First-principles data

triclinic ordered Hf$_{0.5}$Ti$_{0.5}$O$_2$ (No. 2), point defect $\mathrm{Hf_{i}}$ by r2SCAN with HSE06 band edges (remark: further charges may be stable) -> (+4/+3) CTL below the CBM 1.60 eV
KBaZnFeO4 (P-1) by r²SCAN -> largest atom-resolved magnetic moment 3.57 μB, net magnetization 0.00 T, energy change from FM to the most stable non-FM ordering -308 meV per magnetic atom